Calculated properties

Formula & Symmetry & Functional & Remark & Net moment [μB per formula unit] \\
\hline
NbZr$_6$S$_8$ & P$\bar{6}$m2, #187 & r2SCAN meta-GGA & - & 0.00 \\
SnAu$_2$Li & Fm$\bar{3}$m, #225 & r2SCAN meta-GGA & - & 0.00 \\
Mn$_2$SrAs$_2$ & P$\bar{3}$m1, #164 & LAK & - & 0.00 \\
spinel CdCr2S4 & Fd-3m & DFT (PBEsol) & - & 6.00 \\
V$_4$MgCu$_3$O$_{14}$ & P1, #1 & r2SCAN+U+rVV10 & the magnetic order is undecided & 1.00 \\
Al$_3$CuGd & I4mm, #107 & DFT (PBEsol) & other calculations of this phase find no net moment & 7.02 \\
SbB$_2$O$_3$F$_3$ & P2$_1$, #4 & r2SCAN+rVV10 & - & 0.00 \\
rock-salt chromium mononitride & - & AM05 & not the ground state & 2.21 \\
Sn$_2$MgCa$_2$ & P4/mbm, #127 & r2SCAN meta-GGA & - & 0.34 \\
FeB$_2$O$_3$F$_2$ & P2/c, #13 & r2SCAN+U & the magnetic order is undecided & 4.0 \\
La4Zn5P & P-1 & r2SCAN meta-GGA & the magnetic order is undecided & 0.07 \\
AgTi & Fd$\bar{3}$m, #227 & PBEsol+SOC & another spin order may be lower & 1.34 \\
Ga$_6$Fe$_6$Hf & Immm, #71 & r2SCAN meta-GGA & - & 13.88 \\
Ru$_2$TaZr & P4/mmm, #123 & r2SCAN meta-GGA & - & 0.41 \\
ThSrAs$_2$ & R$\bar{3}$m, #166 & r2SCAN+rVV10 & - & 0.00 \\
BeZnSe$_2$ & I$\bar{4}$2d, #122 & r2SCAN+rVV10 & - & 0.00 \\